Computed values

Crystal & Symmetry & Case & Functional & Remark & Result \\
\hline
Mg2Pd4Al3 & C2/m & - & r2SCAN & metallic, and in good metals electrons carry most of the heat & K/G 2.47; speed of longitudinal sound waves 5.07 km s⁻¹; transverse sound velocity 2.60 km s⁻¹; average elastic wave velocity v$_m$ 2.91 km s⁻¹; Debye temp. 347 K; minimum lattice thermal conductivity κ$_{min}$ 0.92 W/m·K \\
Hf$_6$IrGa$_2$ & No. 189 & under 8 GPa & LDA & - & mean density of states in a window of roughly ±0.2 eV centred on E$_F$ 0.927 states/eV per atom \\
Sr$_2$Ag$_4$In$_3$ & No. 64 & - & r2SCAN & - & lightness (L*) 87; redness (a*) 0.00; colour coordinate b* 5; CIELAB chroma C* 5 \\
EuMoO$_4$F & No. 14 & paired Eu-on-Mo and Mo-on-Eu antisites, charge: 0 & r2SCAN & - & ΔE for site exchange of a nearby atom pair 4.87 eV \\
VFeRh2 & P4/mmm & - & r2SCAN+SOC & - & orbital moment per V atom (M ∥ c) -0.009 μ_B; orbital moment of V for a-axis magnetisation -0.018 μ_B \\
BaCa$_2$Ga$_4$ & No. 71 & - & r2SCAN & - & ε″ (interband, 3 eV) 9.4; ε″ (interband, 5 eV) 6.8 \\
TiTe4 & P4/mcc & (111) surface & r2SCAN+rVV10 & - & vacuum work function 4.8 eV \\
NaCl-type tin(II) telluride & - & sulfur substitutional on tellurium (STe), on 1 of 16 sublattice sites & r2SCAN+SOC & doubtful: the cells may differ in a second way, such as a distortion that only some of them made, so their differences needn't come from the stated change & ΔE$_{sub}$ -0.3 eV \\
PtAlTaO6 & P42nm & holes & r2SCAN+SOC & - & absolute Seebeck coefficient S(T = 600 K) at doping level N = 1e+18 cm⁻³ 803 μV K⁻¹; absolute Seebeck coefficient S(T = 600 K) at doping level N = 1e+19 cm⁻³ 604 μV K⁻¹; absolute Seebeck coefficient S(T = 600 K) at doping level N = 1e+20 cm⁻³ 406 μV K⁻¹; absolute Seebeck coefficient S(T = 600 K) at doping level N = 1e+21 cm⁻³ 206 μV K⁻¹ \\
In$_3$Y$_4$Fe$_2$ & No. 10 & - & r2SCAN & - & calculated energy band gap 0.0 eV \\
Ag$_2$NiPdO$_4$ & No. 10 & - & r2SCAN+U & without LO-TO splitting & ω$_{max}$(Γ) 638 cm^-1 \\
(001)-oriented Pb$_3$O(OH)$_2$I$_2$ surface & No. 12 & I-terminated, with Pb beneath, from the bulk band edges & HSE06 & - & surface electron affinity (EA) 3.6 eV \\